Task: estimate the r2SCAN meta-GGA result for SrMgPt2Ga4 (Amm2, No. 38).
Answer: ρλ figure of merit along the worst transport axis 22.1 ×10⁻¹⁶ Ω m²

Task: estimate the r2SCAN meta-GGA result for Na2PdAuIn4 (Amm2, No. 38).
Answer: ρλ figure of merit along the worst transport axis 22.6 ×10⁻¹⁶ Ω m²

Task: estimate the r2SCAN meta-GGA result for Sc6AsS4 (Cmcm, No. 63).
Answer: ρλ figure of merit along the worst transport axis 26.4 ×10⁻¹⁶ Ω m²

Task: estimate the r2SCAN meta-GGA result for ScIrAl5 (P4/mmm, No. 123).
Answer: ρλ figure of merit along the worst transport axis 25.9 ×10⁻¹⁶ Ω m²

Task: estimate the r2SCAN meta-GGA result for Cu2Ni3Se8 (C2/m, No. 12).
Answer: ρλ figure of merit along the worst transport axis 31.8 ×10⁻¹⁶ Ω m²

Q: What does r2SCAN meta-GGA give for CaRh (Cmcm)?
A: The ρλ figure of merit along the worst transport axis is 161 ×10⁻¹⁶ Ω m².

Task: estimate the r2SCAN+rVV10 result for HfNbSe4 (P2/m).
Answer: ρλ figure of merit along the worst transport axis 177 ×10⁻¹⁶ Ω m²

Task: estimate the r2SCAN meta-GGA result for Er2Al (Pnma, No. 62).
Answer: ρλ figure of merit along the worst transport axis 30.0 ×10⁻¹⁶ Ω m²

Q: What does r2SCAN meta-GGA give for Fe2RhCu (Cmmm, No. 65)?
A: The ρλ figure of merit along the worst transport axis is 10.1 ×10⁻¹⁶ Ω m² and the degree of spin polarization of the current is 40 %.

Q: What does r2SCAN+rVV10 give for NiS2 (R-3m)?
A: The ρλ figure of merit along the worst transport axis is 43.3 ×10⁻¹⁶ Ω m².

Q: What does r2SCAN meta-GGA give for La4Y3In4 (Immm, No. 71)?
A: The ρλ figure of merit along the worst transport axis is 73.3 ×10⁻¹⁶ Ω m².

Q: What does r2SCAN+rVV10 give for Y2AgSb4 (P-4m2, No. 115)?
A: The ρλ figure of merit along the worst transport axis is 40.8 ×10⁻¹⁶ Ω m².

Task: estimate the r2SCAN meta-GGA result for BiSc6Se3S2 (C2/m, No. 12).
Answer: ρλ figure of merit along the worst transport axis 48.5 ×10⁻¹⁶ Ω m²

Q: What does r2SCAN meta-GGA give for Fe4Rh5 (I4/mmm)?
A: The ρλ figure of merit along the worst transport axis is 12.7 ×10⁻¹⁶ Ω m² and the degree of spin polarization of the current is 23 %.

Task: estimate the r2SCAN meta-GGA result for Sr6Ag3N (P2_1/c, No. 14).
Answer: ρλ figure of merit along the worst transport axis 81.0 ×10⁻¹⁶ Ω m²

Q: What does r2SCAN meta-GGA give for CuAl (I4_1/amd, No. 141)?
A: The ρλ figure of merit along the worst transport axis is 9.15 ×10⁻¹⁶ Ω m².